DFT results

Within DFT (PBEsol), AuBi2InPt3Te (#156) is found to have a volume of the conventional unit cell of 177.8 Å³ and a number of formula units Z of 1.

AlAs3Ga2 (#156) was studied in PET-OMAD-S (machine-learned potential), where its volume of the conventional unit cell equals 136.7 Å³, its number of atoms in the cell equals 6 and its volume per atom equals 22.79 Å³.

Within Vashishta (force field), 8H-SiC (P63mc) is found to have a volume of the conventional unit cell (Z = 8) of 165.1 Å³.

Within DFT (PBE), L21 InMnNi2 is found to have a volume of the conventional unit cell of 221.5 Å³ and a number of atoms in the cell of 16.

CdMgSe2 (Pmc21) was studied in DFT (r2SCAN), where its volume of the conventional unit cell (8 atoms) equals 220.4 Å³.

Within hybrid DFT (HSE06), AlAs4Ga4N (#160) is found to have a volume of the conventional unit cell (hexagonal axes, 30 atoms) of 613.5 Å³.

HfVPt2 (Imma) was studied in DFT (PBEsol), where its volume of the conventional unit cell (16 atoms) equals 257.6 Å³ and its volume per atom equals 16.10 Å³.

NbTi6V2Zn3 (#65) was studied in DFT (r2SCAN), where its volume of the conventional unit cell (Z = 2) equals 376.3 Å³.

AuBiO2 (#62) was studied in DFT (r2SCAN), where its volume of the conventional unit cell (Z = 4) equals 286.9 Å³.

As2In4PSb (#111) was studied in DFT (PBEsol), where its volume of the conventional unit cell (8 atoms) equals 232.4 Å³.

MoNi2S5 (#11) was studied in r2SCAN+rVV10, where its volume of the conventional unit cell equals 522.9 Å³ and its number of atoms in the cell equals 32.

In3Nb (#139) was studied in optB86b-vdW, where its volume of the conventional unit cell equals 166.4 Å³ and its number of formula units Z equals 2.